Computed values

At the r²SCAN + spin-orbit coupling level, Cu2O (space group Fd-3m, No. 227) (remark: The undoped crystal's own electrons and holes change the coefficient by 10 μV/K or more up to 10¹⁸ per cm³ at 900 K, and the second set's often at heavier doping and lower temperature too. Those values hang on the gap, and on giving electrons and holes the same relaxation time. r2SCAN usually makes a gap too narrow. HSE06 gives these bands a gap of 2.55 eV) shows an undoped electrical conductivity over relaxation time at 600 K of 4.5e-05 ×10¹⁸ per Ω m s and an undoped electrical conductivity over relaxation time at 900 K of 0.0044 ×10¹⁸ per Ω m s. At the r²SCAN+rVV10 level, MgAs4(100)/aluminum antimonide (110) shows a work of interfacial separation of 0.48 J m-2, a shortest distance across the interface of 2.47 Å and an interface dipole (ID) of -0.22 eV. At the r²SCAN+U+rVV10 level, Fe(OH)Cl (space group P21/c, No. 14) shows a hole band mass in a direction inclined at 2° to [001] of 18 m₀. According to r2SCAN, BaAgAl2 (space group Cmcm, No. 63) has a reflectivity for light of wavelength 450 nm of 48 %, a reflectivity for light of wavelength 550 nm of 46 %, a reflectivity for light of wavelength 633 nm of 50 % and a reflectivity for light of wavelength 650 nm of 50 %. At the DD-RSH-CAM level, a substitutional N impurity at the Se site in AgIn2PSe2 (space group I-4m2, No. 119) (remark: further charges may be stable) shows a charge-state transition level (0/-1) referenced to the VBM of 0.64 eV and a charge-state transition level (0/-1) under the CBM of 0.47 eV. According to r²SCAN+rVV10, AgZnAuSiS4 (space group I-4, No. 82) has a magnetic moment per atom of 0.00 Bohr magnetons per atom. According to r2SCAN, Au5Ga4 (space group I4/m) has a reflectivity for light of wavelength 450 nm of 64 %, a reflectivity for light of wavelength 550 nm of 65 %, a reflectivity for light of wavelength 633 nm of 67 % and a reflectivity for light of wavelength 650 nm of 67 %. At the r²SCAN with HSE06 band edges level, copper on AlGaN2(10-10) (remark: this method failed its lab check) shows an electron barrier height of 2.05 eV and a hole barrier height of 2.13 eV. According to r2SCAN, hexagonal RhB has a formation energy of -0.43 eV/atom. According to r²SCAN+D4, SrZn3 (space group R-3m, No. 166) (remark: doubtful: it includes the strain energy of another functional's geometry) has a formation energy of -0.21 eV/atom. According to PBEsol, NpCl3 (space group P63/m, No. 176) (+1% uniaxial strain along [0001]) has an onset energy of strong light absorption (abs. coeff. 10/μm) of 3.199 eV, a reflectance R at λ = 589 nm of 16.26 %, a refractive index n (λ = 589 nm) of 2.351, a k at 589 nm of 0.022, a refractive index n (λ = 193 nm) of 2.706 and a k at 193 nm of 0.699. At the r²SCAN+rVV10 level, the ruthenium aluminide (110)/C54-structured titanium disilicide (010) interface (remark: this method failed its lab check) shows a work of separation (WoS) of 4.14 J m-2, a work of adhesion Wad (at most 2γ_metal) of 4.14 J m-2 and a Young contact angle θY of 58 deg.